DFT results

Q: What does RPBE against the same mixture relaxed again give for Al4Si3O12 (space group I-42d) (compare: mixture)?
A: The RPBE energy relative to the mixture of competing phases is 30 meV/atom.

Q: What does RPBE against the same mixture relaxed again give for TbLuBr3 (space group C2/m) (compare: mixture)?
A: The RPBE energy relative to the mixture of competing phases is 49 meV/atom.

Q: What does RPBE against the same mixture relaxed again give for MoSr₄O₆ (space group #167) (compare: mixture)?
A: The RPBE energy relative to the mixture of competing phases is 55 meV/atom.